Simulation summary

Task: estimate the LDA result for Mg<sub>2</sub>AgGaTe<sub>4</sub> in I-42m, no. 121.
Answer: θ<sub>D</sub> from the mean sound velocity 183.5 K

Task: estimate the GGA-PBEsol result for SrCaZnBi2 in Cmc21.
Answer: θ<sub>D</sub> from the mean sound velocity 192.6 K